Task: estimate the DFT-r2SCAN result for InCuTe2 [P-421m] (on the lattice of ScCuTe2).
Answer: average nearest-neighbor distance ⟨dNN⟩ 2.662 Å and average distance from the In site to its 10 nearest neighbors 3.190 Å

Task: estimate the DFT-r2SCAN result for ScPt₃Al₂ [#123] (constrained to the ScIr₃Al₂ lattice).
Answer: average nearest-neighbor distance ⟨dNN⟩ 2.610 Å and average distance from the Pt site to its 14 nearest neighbors 2.835 Å